DFT results

Compound, Space group, Theory, Result
Pd5InP (001) surface, P4/mmm, RPBE, ΔE_H (RPBE) -0.21 eV; ΔE_S (RPBE) -0.53 eV; RPBE adsorption energy of H relative to that of S 0.33 eV
MgRuSi (001) surface, P4/nmm, RPBE, "ΔE_H (RPBE) -0.31 eV; CH3 adsorption energy using the revised PBE functional of Hammer, Hansen and Nørskov 0.44 eV; ΔE(*H) − ΔE(*CH3) (GGA-RPBE) -0.75 eV"
MgNb2B5 (0001) surface, R-3m, RPBE, "ΔE_H (RPBE) -0.07 eV; CH3 adsorption energy using the revised PBE functional of Hammer, Hansen and Nørskov 1.13 eV; ΔE(*H) − ΔE(*CH3) (GGA-RPBE) -1.20 eV"
Ti3Ta2Ag2C3 (0001) surface, R3m, RPBE, "ΔE_H (RPBE) 0.44 eV; CH3 adsorption energy using the revised PBE functional of Hammer, Hansen and Nørskov 1.44 eV; ΔE(*H) − ΔE(*CH3) (GGA-RPBE) -1.00 eV"